With r2SCAN meta-GGA, we obtain for CaAg2GeF8 [P2/m] a m_e* of 0.58 m_e.
With r2SCAN meta-GGA, we obtain for Bi₂SrO₆ [P3̄1m] a m_e* of 0.44 m_e.
With DFT (PBEsol), we obtain for Sn2Ge4Te3S3 [Pm] (remark: doubtful: the gap is so narrow that the bands may be inverted) a m_e* of 0.14 m_e.
With r2SCAN meta-GGA, we obtain for RuBa₃KO₆ [R3̄c] a m_e* of 20.00 m_e.
Calculations on Sr₂Cl₂Se₂O₈ [C2/m] with r2SCAN meta-GGA yield a m_e* of 4.10 m_e.
With r2SCAN meta-GGA, we obtain for OsCs₂O₂F₄ [I4/mmm] a m_e* of 5.90 m_e.
Calculations on CaRb₂H₂Cl₂ [I4/mmm] with r²SCAN+rVV10 yield a m_e* of 1.00 m_e.
With r2SCAN meta-GGA, we obtain for Ca₅B₃O₉F [Cm] ([100]–[010] shear strain: +2.25%) a m_e* of 0.58 m_e.
Calculations on AsBr5Cl6 [P-1] with r²SCAN+rVV10 yield a m_e* of 1.70 m_e.
Calculations on C7H13ClN2O5 [P21/c] (+1.2% shear strain between [001] and [010]) with rVV10 yield a m_e* of 3.55 m_e.
With r2SCAN meta-GGA, we obtain for AlIn₄P₃Sb₂ [Imm2] a m_e* of 0.06 m_e.
With r²SCAN+U, we obtain for VMg₂O₃ [Immm] a m_e* of 0.39 m_e.
With r2SCAN meta-GGA, we obtain for Sr4MnN4 [Pnma] a m_e* of 8.10 m_e.
With mBJ, we obtain for AlCrF₆ [R3̄] a m_e* of 2.59 m_e.
With r²SCAN+U, we obtain for Ra2CoNbO6 [I4/mmm] a m_e* of 5.00 m_e.
Calculations on iodyl fluoride (IO₂F) [P2₁2₁2₁] with r²SCAN+rVV10 yield a m_e* of 1.30 m_e.
Calculations on Li2ZnCl2Br2 [Cmmm] with DFT-LDA yield a m_e* of 0.53 m_e.
With r²SCAN+rVV10, we obtain for PtBa₆S₅ [C2/m] a m_e* of 1.90 m_e.
With r2SCAN meta-GGA, we obtain for PbKHF₆ [P1] a m_e* of 1.10 m_e.
With r2SCAN meta-GGA, we obtain for ZrCu₂Te₂S [C2/m] a m_e* of 0.89 m_e.
Calculations on Hf₂BiKO₆ [R3] with revTPSS (remark: doubtful) yield a m_e* of 0.59 m_e.
With rSCAN, we obtain for Al₃SbO₇ [R3m] a m_e* of 0.53 m_e.
Calculations on orthorhombic Mn₂Ca₃O₇ [Cmc2₁] with r²SCAN+U yield a m_e* of 0.53 m_e.
Calculations on GaSb₂BP₄ [Pm] with rev-vdW-DF2 (remark: doubtful) yield a m_e* of 0.34 m_e.